{"compound": "amorphous Al0.35Si0.28B0.19Zr0.18O0.78N0.64", "method": "r²SCAN+rVV10", "remark": "a learned potential made the glass", "density [g cm⁻³]": 3.425, "Young's modulus E [GPa]": 142.512, "average cation coordination number": 4.259, "mean nearest-neighbour bond distance [Å]": 1.831, "formation energy [eV atom⁻¹]": -2.209}